Calculated properties

compound, space group, theory, remark, result
MnIn2SnO6, R3, r²SCAN-L, other calculations of this phase find no net moment, total spin moment per formula unit 4.99 μB
LaWRu4Ge3, P4/mmm, r2SCAN, -, net magnetic moment 0.00 μB/formula unit
tetragonal BaCu₂As₂, I4/mmm, LDA, -, total magnetic moment 0.00 μB/formula unit
ZnAlBiTe, R3m, r²SCAN+rVV10, -, magnetic moment 0.00 μB per formula unit
orthorhombic CoNiCuIn, Pmmm, PBEsol, another spin order may be lower, magnetic moment 0.91 μB/formula unit
NiZn2, P4/mmm, r2SCAN, -, net moment 0.00 μB/formula unit
Fr3CrF5, P4/mbm, r²SCAN+U, the magnetic order is undecided, total magnetic moment 4.00 μB/formula unit
triclinic CaSn₂F₆, P1̄, r²SCAN+rVV10, -, net magnetic moment per formula unit 0.00 μB
Rb2MoI4Br2, I4/mmm, LDA, another spin order may be lower, magnetic moment 2.00 μB per formula unit
tetragonal Mn₂Ni₄GaAl, P4/mmm, r2SCAN, -, net magnetic moment 9.64 μB/formula unit
triclinic La₅CoSi₄, P1̄, r2SCAN, -, total magnetic moment 0.00 μB/formula unit
Ta3VC3, R3m, r2SCAN, -, net moment per formula unit 0.00 μB
cubic Ba₂CoOsO₆, Fm3̄m, r2SCAN, another spin order may be lower, net magnetic moment 5.22 μB per formula unit
orthorhombic MgCdCo₂O₄, Cmmm, r2SCAN, another spin order may be lower, net moment 5.98 μB/formula unit
tetragonal Hf₄Cr₂IrRh, P4/mmm, PBEsol+SOC, another spin order may be lower, magnetic moment per formula unit 1.67 μB
Ti3Fe4Ru2Si3, I4/mmm, r2SCAN, -, magnetic moment 0.00 μB/formula unit
CdCl2-type FeCl₂, -, BLYP, it relaxed far from the starting structure, total spin moment 4.00 μB/formula unit
triclinic La₂MgMoO₆, P1̄, r²SCAN+U, -, total spin moment 0.00 μB per formula unit
ZnBe4Te5, Cmc21, r2SCAN, -, magnetic moment per formula unit 0.00 μB
LuNiO2, P21/m, r²SCANh, the magnetic order is undecided, net moment 1.0 μB/formula unit
orthorhombic La₂SnSe₅, Pbam, r²SCAN+rVV10, -, net moment 0.00 μB/formula unit
triclinic YFe₂O₅, P1̄, r²SCAN+U, the magnetic order is undecided, total magnetic moment per formula unit 0.00 μB
tetragonal SrSO₄, I4̄2m, HSE06, -, total magnetic moment per formula unit 0.00 μB
monoclinic Ce₂AlGe₆, C2/m, r2SCAN, -, total spin moment per formula unit 0.00 μB